DFT results

formula & space group & system & functional & ΔHf [eV atom⁻¹] & experiment \\
\hline
orthorhombic FeLaMg2Ba & #74 & Imma order & DFT (PBEsol) & 0.1 & - \\
tetragonal AlCuMg2Te4 & #121 & - & vdW-DF3-opt2 & -0.6 & - \\
orthorhombic SmCsGeSe4 & #19 & - & r²SCANh & -1.4 & - \\
orthorhombic Cu3Pd4Pt & #47 & - & DFT (PBEsol) & -0.1 & - \\
orthorhombic NpPb2S4 & #55 & - & r²SCAN+rVV10 & -1.2 & - \\
monoclinic aluminum orthovanadate (AlVO4) & #12 & - & r²SCAN+U & -2.8 & - \\
tetragonal AgMgLaSi2 & #119 & - & DFT (r2SCAN) & -0.5 & - \\
hexagonal Ti5Mg & #187 & - & DFT (r2SCAN) & 0.1 & - \\
trigonal PtSnS2Se2 & #156 & - & rVV10 & -0.4 & - \\
orthorhombic Pd6Sc3Lu2Y & #71 & - & optPBE-vdW & -0.9 & - \\
tetragonal In3MnTi4 & #123 & - & DFT (r2SCAN) & -0.2 & - \\
tetragonal tin monophosphide & - & - & DFT (r2SCAN) & 0.0 & - \\
Y3MoO7 & C2221 & - & r²SCAN+U & -3.4 & - \\
monoclinic AuSbSe & #8 & - & r²SCAN+rVV10 & -0.1 & - \\
orthorhombic MoVSiGe & #25 & - & DFT (LDA) & -0.2 & - \\
rhombohedral Al3Y4N7 & #160 & - & DFT (PBEsol) & -1.4 & - \\
IrNiCu3Al5 & P4mm & - & hybrid DFT (HSE06) & -0.5 & - \\
orthorhombic CdSrBaSb2 & #36 & - & r²SCAN+rVV10 & -1.1 & - \\
tetragonal NiSmSb2 & #129 & - & DFT (r2SCAN) & -0.8 & - \\
monoclinic Mn(C4H4N2)2(SeCN)2 & #12 & - & r²SCAN+rVV10 & 0.0 & - \\
tetragonal Ni9TaSb2 & #123 & - & DFT (PBEsol) & -0.2 & - \\
Ru2NiGa2 & I4mm & - & DFT (r2SCAN) & -0.2 & - \\
monoclinic RuCo2Sc8 & #12 & - & DFT (r2SCAN) & -0.2 & - \\
tetragonal Nb2Hf2CN3 & #123 & - & SevenNet-0 (machine-learned potential) & -1.3 & - \\
cubic thorium oxide (ThO2) & #225 & - & r²SCAN+rVV10, corrected for spin-orbit coupling & -4.2 & formation enthalpy -1226.4 kJ/mol (fluorite, 298 K, combustion calorimetry) \\
trigonal Al8Sc3Y & #156 & - & DFT (r2SCAN) & -0.5 & - \\
cubic Co3Bi2O9 & #197 & - & DFT (r2SCAN) & -1.2 & - \\
rhombohedral Au12Ag6Cu & #148 & - & DFT (r2SCAN) & 0.0 & - \\
trigonal Pu2NaCs3Cl9 & #164 & - & r²SCAN+rVV10 & -2.4 & - \\
CsVBr6 & F-43m & - & rSCAN & -1.2 & - \\
CuGaTe0.75S1.25 & I-42d & random alloy & r²SCAN+rVV10 & -0.5 & - \\
Cu2In2O5 & P2/c & - & r²SCAN+U & -1.4 & - \\